Simulation summary

compound & space group & functional & result \\
\hline
LuSiGeNbO₈ & I4̄m2 & r2SCAN meta-GGA & volume of the conventional unit cell 270.2 Å³; number of atoms in the cell 24 \\
Ca(AsF₆)₂ (calcium hexafluoroarsenate) & I4̄2d & r2SCAN meta-GGA & volume of the conventional unit cell 945.0 Å³; number of formula units Z 4; volume per atom 15.75 Å³ \\
AgI4 & P1 & r2SCAN+rVV10 & volume of the conventional unit cell 386.4 Å³; number of formula units Z 2 \\
Ni7Sn3 & C2/m & MACE-MPA-0 (machine-learned potential) & volume of the conventional unit cell (20 atoms) 270.2 Å³; volume per atom 13.51 Å³ \\